First-principles data

r2SCAN run on rhombohedral Mo2 Ti2 V1(10-14) slab (R-3m, no. 166) finished: surface energy = 2.45 J/m2